First-principles data

When Cu6Zn [R-3] is calculated with r²SCAN, the electrical resistivity along the a axis at room temperature is 2.3 μΩ-cm and the c-axis resistivity at room temperature is 2.4 μΩ-cm.

In experiments on Au (fcc, Fm-3m), the resistivity is 2.2 μΩ cm (293 K). When 4H-Au [P6$_{3}$/mmc] is calculated with PBEsol with spin–orbit coupling, the electrical resistivity along the a axis at room temperature is 3.3 μΩ-cm and the c-axis resistivity at room temperature is 3.6 μΩ-cm.